LDA (VWN) run on triclinic ordered PdSi₀.₅Ge₀.₅S₄ [P1̄] (remark: doubtful: it includes the strain energy of another functional's geometry) finished: enthalpy of mixing ΔH_mix from the C2/m end members PdSiS₄ and PdGeS₄ = 1.717 meV atom⁻¹